## CuZnP [P3m1]
r²SCAN results
L* (CIELAB colour): 72
redness (a*): 0.00
CIELAB b*: -1
chroma C*: 1

## Ag<sub>2</sub>Au<sub>9</sub>In [P4/mmm]
r²SCAN results
L* (CIELAB colour): 86
redness (a*): 13
CIELAB b*: 18
chroma C*: 22

## NdPd₂Si [Pnma]
r²SCAN results
L* (CIELAB colour): 78
redness (a*): -2
CIELAB b*: 8
chroma C*: 8

## Y<sub>2</sub>MgIr<sub>3</sub>Si<sub>4</sub> [P-4m2]
r²SCAN results
L* (CIELAB colour): 75
redness (a*): 2
CIELAB b*: 11
chroma C*: 11

## MnCoRh<sub>2</sub> [P4/mmm]
r²SCAN results
L* (CIELAB colour): 82
redness (a*): 0.00
CIELAB b*: 4
chroma C*: 4

## Mg<sub>3</sub>In<sub>4</sub>Sn<sub>4</sub> [C2/m]
r²SCAN results
L* (CIELAB colour): 92
redness (a*): -1
CIELAB b*: -1
chroma C*: 2

## CaY<sub>2</sub>HfAs<sub>4</sub> [P2/m]
r²SCAN results
L* (CIELAB colour): 69
redness (a*): -2
CIELAB b*: 3
chroma C*: 3

## SrIn<sub>2</sub> [Imma]
r²SCAN results
L* (CIELAB colour): 83
redness (a*): -1
CIELAB b*: -1
chroma C*: 2

## Nb3V2Rh [Cmmm]
r²SCAN results
L* (CIELAB colour): 82
redness (a*): 1
CIELAB b*: 3
chroma C*: 3

## Ba2Pd3AgSb4 [P-4m2]
r2SCAN+rVV10 results
L* (CIELAB colour): 67
redness (a*): 18
CIELAB b*: 7
chroma C*: 20

## BaZnSi [P6<sub>3</sub>/mmc]
r²SCAN results
L* (CIELAB colour): 65
redness (a*): 6
CIELAB b*: -1
chroma C*: 6

## MnRh2Cu [P4/mmm]
r²SCAN results
L* (CIELAB colour): 83
redness (a*): 0.00
CIELAB b*: -2
chroma C*: 2

## CsLiTe2 [I-42d]
r2SCAN+rVV10 results
L* (CIELAB colour): 42
redness (a*): -7
CIELAB b*: -5
chroma C*: 8

## Nb<sub>2</sub>MoMn [Fm-3m]
r²SCAN results
L* (CIELAB colour): 81
redness (a*): -3
CIELAB b*: -1
chroma C*: 3

## ZrHg<sub>3</sub> [Pm-3m]
r²SCAN results
L* (CIELAB colour): 81
redness (a*): -3
CIELAB b*: 4
chroma C*: 5

## AuZnGa [F-43m]
r²SCAN results
L* (CIELAB colour): 90
redness (a*): 0.00
CIELAB b*: 20
chroma C*: 20

## Co<sub>2</sub>NiCu [P4mm]
r²SCAN results
L* (CIELAB colour): 84
redness (a*): 3
CIELAB b*: 3
chroma C*: 4

## EuSn<sub>3</sub> [Pm-3m]
r²SCAN results
L* (CIELAB colour): 91
redness (a*): -2
CIELAB b*: 2
chroma C*: 3

## Ca<sub>4</sub>Mg<sub>3</sub>Zn [P4/mmm]
r²SCAN results
L* (CIELAB colour): 82
redness (a*): -1
CIELAB b*: 1
chroma C*: 1

## BaCuBi [P63/mmc]
r2SCAN+rVV10 results
L* (CIELAB colour): 75
redness (a*): -1
CIELAB b*: 15
chroma C*: 15

## Heusler Ni<sub>2</sub>TaAl
r²SCAN results
L* (CIELAB colour): 73
redness (a*): -6
CIELAB b*: 4
chroma C*: 7

## ScPt4In3 [I4/mmm]
r²SCAN results
L* (CIELAB colour): 80
redness (a*): 3
CIELAB b*: 11
chroma C*: 11

## BaGa<sub>2</sub>H<sub>2</sub> [P-3m1]
r²SCAN results
L* (CIELAB colour): 69
redness (a*): 1
CIELAB b*: -3
chroma C*: 3

## TiNbTe<sub>4</sub> [C2/m]
r2SCAN+rVV10 results
L* (CIELAB colour): 65
redness (a*): -2
CIELAB b*: 0.00
chroma C*: 2